* In3MgNa3I8 (R-3m): r²SCAN+rVV10 average volume of sodium atoms by Bader partitioning 10.2 Å³, average volume of magnesium atoms by Bader partitioning 6.8 Å³, average volume of indium atoms by Bader partitioning 32.6 Å³, average volume of iodine atoms by Bader partitioning 52.1 Å³
* Au2Ba (P6/mmm): r2SCAN meta-GGA average volume of barium atoms by Bader partitioning 26.3 Å³, average volume of gold atoms by Bader partitioning 29.4 Å³
* GaH6B (C2/c): r²SCAN+rVV10 average volume of gallium atoms by Bader partitioning 14.2 Å³, average volume of boron atoms by Bader partitioning 3.6 Å³, average volume of hydrogen atoms by Bader partitioning 10.0 Å³
* Np2TlK3S6 (C2/m): r²SCAN+rVV10 average volume of potassium atoms by Bader partitioning 21.4 Å³, average volume of thallium atoms by Bader partitioning 30.0 Å³, average volume of neptunium atoms by Bader partitioning 19.7 Å³, average volume of sulfur atoms by Bader partitioning 32.5 Å³
* In4RuLa (Cmcm): r2SCAN meta-GGA average volume of lanthanum atoms by Bader partitioning 24.1 Å³, average volume of ruthenium atoms by Bader partitioning 22.0 Å³, average volume of indium atoms by Bader partitioning 24.3 Å³
* Pt4RuLa7 (Cm): r2SCAN meta-GGA average volume of lanthanum atoms by Bader partitioning 25.3 Å³, average volume of ruthenium atoms by Bader partitioning 30.8 Å³, average volume of platinum atoms by Bader partitioning 35.3 Å³
* YPdF6 (P-1): r2SCAN meta-GGA average volume of yttrium atoms by Bader partitioning 12.6 Å³, average volume of palladium atoms by Bader partitioning 12.2 Å³, average volume of fluorine atoms by Bader partitioning 15.6 Å³
* C16H12ClNO3 (P-1): r²SCAN+rVV10 average volume of carbon atoms by Bader partitioning 9.6 Å³, average volume of hydrogen atoms by Bader partitioning 5.7 Å³, average volume of oxygen atoms by Bader partitioning 16.8 Å³, average volume of nitrogen atoms by Bader partitioning 14.4 Å³, average volume of chlorine atoms by Bader partitioning 30.2 Å³
* Pt2CoZr5 (Pbam): r2SCAN meta-GGA average volume of zirconium atoms by Bader partitioning 15.7 Å³, average volume of cobalt atoms by Bader partitioning 21.9 Å³, average volume of platinum atoms by Bader partitioning 28.9 Å³
* ordered CoSe1.5S0.5 (C2/m): r²SCAN+rVV10 average volume of cobalt atoms by Bader partitioning 9.8 Å³, average volume of selenium atoms by Bader partitioning 21.2 Å³, average volume of sulfur atoms by Bader partitioning 19.4 Å³
* Pt3CoZr2Si4 (P-4m2): r2SCAN meta-GGA average volume of zirconium atoms by Bader partitioning 13.9 Å³, average volume of cobalt atoms by Bader partitioning 12.1 Å³, average volume of platinum atoms by Bader partitioning 23.5 Å³, average volume of silicon atoms by Bader partitioning 11.2 Å³
* C6H12O4·H2O (C2): r²SCAN+rVV10 average volume of carbon atoms by Bader partitioning 6.8 Å³, average volume of hydrogen atoms by Bader partitioning 4.5 Å³, average volume of oxygen atoms by Bader partitioning 15.9 Å³
* Mg2IrAg (Fm-3m): r2SCAN meta-GGA average volume of magnesium atoms by Bader partitioning 5.4 Å³, average volume of iridium atoms by Bader partitioning 31.0 Å³, average volume of silver atoms by Bader partitioning 22.3 Å³
* UMg2Rb3Se6 (C2/m): r²SCAN+rVV10 average volume of rubidium atoms by Bader partitioning 27.6 Å³, average volume of magnesium atoms by Bader partitioning 6.4 Å³, average volume of uranium atoms by Bader partitioning 19.7 Å³, average volume of selenium atoms by Bader partitioning 37.2 Å³
* TiPN3 (P-1): r2SCAN meta-GGA average volume of titanium atoms by Bader partitioning 7.3 Å³, average volume of phosphorus atoms by Bader partitioning 3.7 Å³, average volume of nitrogen atoms by Bader partitioning 12.7 Å³
* PbSr5Te6 (C2/m): r²SCAN+rVV10 average volume of strontium atoms by Bader partitioning 20.6 Å³, average volume of lead atoms by Bader partitioning 28.0 Å³, average volume of tellurium atoms by Bader partitioning 51.5 Å³